Computed values

monoclinic MgNi₂Mn₃O₈ in No. 10 | r²SCAN+U | net moment 0.07 μB per atom
Na2ScCrO4 in P2/m | PBEsol+SOC | net moment 0.38 μB per atom
orthorhombic RbLaSiS₄ in No. 62 | r²SCAN+rVV10 (remark: has imaginary modes) | most imaginary phonon frequency -41 cm-1 | highest phonon frequency 588 cm-1 | highest longitudinal phonon frequency at gamma 588 cm-1
triclinic MgSi in No. 2 | hybrid DFT (HSE06) | calculated band gap 0.00 eV
orthorhombic SbP₅O₁₄ in No. 62, hydrogen in an interstitial position, at the defect's most favorable μ limit | r²SCAN with HSE06 band edges | formation energy with Fermi level at valence band top (charge +1) -2.45 eV | formation energy with Fermi level at valence band top (charge -1) 5.03 eV
ScPS4 in P-1, holes | r²SCAN+SOC | Seebeck coefficient at 600 K (doping 1e+18 per cm³) 703 μV/K | Seebeck coefficient at 600 K (doping 1e+19 per cm³) 505 μV/K | Seebeck coefficient at 600 K (doping 1e+20 per cm³) 310 μV/K | Seebeck coefficient at 600 K (doping 1e+21 per cm³) 136 μV/K
monoclinic Ir₃PtGe₄ in No. 6, ruthenium-on-iridium substitution (site 1 of 3), 1 out of 12 | DFT (r2SCAN) | substitution energy 0.45 eV
triclinic PtTeS₄ in No. 2 | r²SCAN+D3(BJ) | bulk modulus 33 GPa
tetragonal Co₅Zn₂AlB₂ in No. 127 | DFT (r2SCAN) | field gradient Vzz (Zn) -0.92 ×10²¹ V/m² | field gradient's asymmetry (Zn) 0.23 | quadrupole coupling size (Zn) 2.70 MHz | highest NQR line (Zn) 0.802 MHz | field gradient Vzz (Al) -0.09 ×10²¹ V/m² | field gradient's asymmetry (Al) 0.00
tetragonal Mg₃Au₂Sn in No. 123 | DFT (r2SCAN) | mean Bader charge (Mg) 1.59 e | mean Bader charge (Au) -1.81 e | mean Bader charge (Sn) -1.14 e
rhombohedral SnTa(PO₄)₃ in No. 161 | DFT (r2SCAN) (remark: has imaginary modes) | electronic permittivity 2.85 | refractive index 1.69 | birefringence 0.022 | reflectance below the gap 0.066 | electronic polarisability 22.2 Å³ per formula unit | highest polar longitudinal frequency 1267 cm-1
monoclinic Ca₂AlGeP in No. 11 | r²SCAN+SOC | valence spin splitting 0.00 meV | valence spin splitting coefficient α 0.00 eV Å | conduction spin splitting 0.00 meV | conduction spin splitting coefficient α 0.00 eV Å